Simulation summary

Calculations on MoTa3 (space group C2/m) with r²SCAN yield a cell volume of 277.8 Å³ and a number of formula units Z of 4. Calculations on YInS3 (space group R-3) with r2SCAN+rVV10 yield a cell volume (hexagonal axes) of 706.5 Å³ and a number of formula units Z of 6. Calculations on YNaS2 (space group R-3m) with PET-OMAD-S (machine-learned potential) yield a cell volume (hexagonal axes) of 265.1 Å³ and a number of atoms in the cell of 12. Calculations on C4H16Cl2N8NiS4 (space group I4) with r2SCAN+rVV10 yield a cell volume of 797.3 Å³ and a number of formula units Z of 2. Calculations on ThMn2Al2 (space group I4/mmm) with r²SCAN yield a cell volume of 199.0 Å³ and a number of formula units Z of 2. With PBEsol, we obtain for ZnCd2Te3 (space group I-4m2) a cell volume (Z = 2) of 384.4 Å³. Calculations on ErBa2Cl7 (space group P2_1/c) with r2SCAN+rVV10 yield a cell volume (Z = 4) of 1090 Å³ and a volume per atom of 27.26 Å³. With r2SCAN+D3(BJ), we obtain for C10H7N3 (space group P-1) a cell volume (Z = 2) of 402.1 Å³. Calculations on CdBiRbTe3 (space group Cmcm) with r2SCAN+rVV10 yield a cell volume (Z = 4) of 856.1 Å³. Calculations on NaF (space group P6_3/mmc) with r²SCAN yield a cell volume (4 atoms) of 48.72 Å³ and a volume per atom of 12.18 Å³. Calculations on IrTl4S4 (space group C2/m) with r²SCAN yield a cell volume (18 atoms) of 418.9 Å³ and a volume per atom of 23.27 Å³. Calculations on SnCoAg2 (space group Fm-3m) with LDA (remark: doubtful) yield a cell volume (16 atoms) of 251.9 Å³. Calculations on marcasite-type OsP2 (space group Pnnm) with PBE yield a cell volume of 89.76 Å³ and a number of atoms in the cell of 6. With LDA, we obtain for Cd2MgSTe2 (space group C2) (remark: doubtful) a cell volume (Z = 2) of 321.2 Å³. With PET-OMat-S (machine-learned potential), we obtain for Mg3S2 (space group R32) a cell volume (hexagonal axes) of 317.5 Å³, a number of formula units Z of 3 and a volume per atom of 21.17 Å³. With PBE, we obtain for RuPbO4 (space group Cmmm) a cell volume (12 atoms) of 156.0 Å³ and a volume per atom of 13.00 Å³. Calculations on InYCl6 (space group C2) with vdW-DF-cx yield a cell volume of 449.9 Å³ and a number of formula units Z of 2. Calculations on Al3Cu2Ni2 (space group R3m) with EAM (force field) (remark: doubtful: it relaxed to a cell whose proportions differ from the given one's by over 8%) yield a cell volume (hexagonal axes) of 287.8 Å³ and a number of atoms in the cell of 21. Calculations on Li9Sm3Hg4 (space group C2) with r²SCAN yield a cell volume of 655.0 Å³, a number of atoms in the cell of 32 and a volume per atom of 20.47 Å³. With PBEsol, we obtain for Ti3Ta2Ge (space group R-3m) a cell volume (hexagonal axes) of 290.9 Å³ and a number of formula units Z of 3. Calculations on ZrVC (space group C2/m) with HSE06 yield a cell volume (12 atoms) of 164.6 Å³. Calculations on Sc2PdO4 (space group I4/mmm) with r²SCAN yield a cell volume of 162.3 Å³ and a number of formula units Z of 2. Calculations on orthorhombic CrLaO3 with r2SCAN+U yield a cell volume (20 atoms) of 235.8 Å³. With r2SCAN+D3(BJ), we obtain for In3CdZn2Sr3Ba3 (space group Imm2) a cell volume of 814.9 Å³ and a number of formula units Z of 2. Calculations on Ag2RbSbS4 (space group P3_221) with optB88-vdW yield a cell volume of 646.1 Å³, a number of formula units Z of 3 and a volume per atom of 26.92 Å³. Calculations on Rh3CoP4S4 (space group R3) with r²SCAN yield a cell volume (hexagonal axes) of 527.7 Å³ and a number of formula units Z of 3. Calculations on LaReSbBi (space group I4/mmm) with PBE yield a cell volume (Z = 4) of 424.6 Å³ and a volume per atom of 26.54 Å³. Calculations on rhombohedral KNbO3 (space group R3m) with CHGNet 0.3.0 (machine-learned potential) yield a cell volume (hexagonal axes) of 205.5 Å³, a number of formula units Z of 3 and a volume per atom of 13.70 Å³. With r²SCAN, we obtain for TaAsO4 (space group P21/c) a cell volume of 324.5 Å³ and a number of formula units Z of 4. With PBE, we obtain for Hg3SnSe2Te2 (space group C2/m) a cell volume (Z = 2) of 446.3 Å³. Calculations on Na3CePu3S8 (space group R-3m) with r2SCAN+rVV10 yield a cell volume (hexagonal axes) of 1117 Å³ and a number of formula units Z of 3. Calculations on InHg2AgS4 (space group I-42m) with SOGGA yield a cell volume (Z = 2) of 389.7 Å³ and a volume per atom of 24.36 Å³.